At the DFT (r2SCAN) level, Y2Sc6O (I4/mmm) shows an Y-site V_zz of 0.13 ×10²¹ V/m², a quadrupole asymmetry parameter for yttrium of 0.00, an O-site V_zz of 0.91 ×10²¹ V/m², a quadrupole asymmetry parameter for oxygen of 0.00, an O quadrupolar coupling magnitude of 0.566 MHz and a highest NQR transition frequency for O of 0.170 MHz.
According to r2SCAN+rVV10, C20H32Cl2CuN4O12 (P-1) has a Cu-site V_zz of -19.7 ×10²¹ V/m², a quadrupole asymmetry parameter for copper of 0.28, a Cu quadrupolar coupling magnitude of 105 MHz, a highest NQR transition frequency for Cu of 53.0 MHz, a Cl-site V_zz of -2.27 ×10²¹ V/m² and a quadrupole asymmetry parameter for chlorine of 0.35.